DFT results

hexagonal MoP
functional: PET-OMAD-S (machine-learned potential)
lowest optical phonon at the zone centre (negative if imaginary): 394.7 cm⁻¹
mean linear thermal expansion coefficient at 300 K: 6.388 10⁻⁶/K
thermal expansion coefficient across the c axis at 300 K: 8.632 10⁻⁶/K
thermal expansion coefficient along the c axis at 300 K: 1.901 10⁻⁶/K
mean Grüneisen parameter at 300 K: 1.621
heat capacity at constant pressure at 300 K: 42.66 J/(mol K)

Al2Mo (No. 123)
functional: PET-OMAD-S (machine-learned potential)
mean linear thermal expansion coefficient at 300 K: 4.422 10⁻⁶/K
mean Grüneisen parameter at 300 K: 0.722
heat capacity at constant pressure at 300 K: 66.72 J/(mol K)
entropy at 298.15 K: 77.49 J/(mol K)
experimental value: Al2Mo (phase not stated): linear thermal expansion coefficient 10.1 10⁻⁶/K

FeAl3O6 (No. 146)
functional: r2SCAN+U, quasi-harmonic to first order, at constant pressure
heat capacity at constant pressure at 300 K by r2SCAN+U: 170 J/(mol K)

β-BeO
functional: DFT (PBEsol)
lowest optical phonon at the zone centre (negative if imaginary): 181.4 cm⁻¹
heat capacity at constant pressure at 300 K: 26.30 J/(mol K)
entropy at 298.15 K: 14.840 J/(mol K)
experimental value: BeO (P63mc): heat capacity 25.76 J/(mol K) (300 K); BeO (bromellite, P63mc): standard entropy 3.37 cal/(mol K) (298 K)